## CaTe2O5 (space group P21/c), electrons
HSE06 with spin–orbit coupling results
maximum PF/τ at 300 K: 4.2 ×10¹⁰ W/(m K² s)
maximum PF/τ at 600 K: 9.4 ×10¹⁰ W/(m K² s)
maximum PF/τ at 900 K: 13 ×10¹⁰ W/(m K² s)

## MoTmO4F (space group C2/m, monoclinic)
r²SCAN with HSE06 band edges results
remark: only lower bounds
p-type pinning level above the valence band edge: 2.79 eV

## BiYCaSe4 (space group P2/m, monoclinic)
r²SCAN+rVV10 and r²SCAN results
electron Fröhlich coupling constant: 1.54
polaron binding energy for electrons: 38 meV
electron polaron mass: 0.69 mₑ
αh: 1.42
polaron binding energy Ep (holes): 34 meV
m_pol (holes): 0.57 mₑ

## ScDy3Rb4Se8 (space group R-3m, rhombohedral)
r²SCAN+rVV10 results
in-plane (ab) electron effective mass: 0.65 mₑ
electron effective mass along c: 0.95 mₑ

## Ga2CaP2O7 (space group R32, rhombohedral)
r²SCAN+rVV10 results
E_form: -2.2 eV/atom

## Al3Tm2Si2 (space group C2/m, monoclinic)
r²SCAN results
mean imaginary part of the interband dielectric function from 800 to 2500 nm: 32

## Nb2O2(SO4)3 (space group Pna21), Ti on Nb's site, site 4a at 0.12 0.62 0.05
r²SCAN with HSE06 band edges results
zero-phonon transition energy for electron capture by the q = 0 defect: 3.19 eV
lattice relaxation energy for electron capture by the 0 charge state: 1.80 eV
⟨ħω⟩ (e⁻ capture, initial q = 0): 85 meV
lower bound on the HR factor for electron capture at charge 0: 21.1
classical CC-diagram barrier to nonradiative electron trapping by a defect of charge 0: 0.27 eV
photoluminescence peak energy for radiative recombination of a conduction-band electron with the defect in charge state 0: 1.39 eV

## GaFeCo2 (space group P4/mmm, tetragonal), fixed Co2FeAl cell
r²SCAN results
mean nearest-neighbor separation: 2.453 angstrom
avg. NN distance at the Ga site (8 neighbors): 2.453 angstrom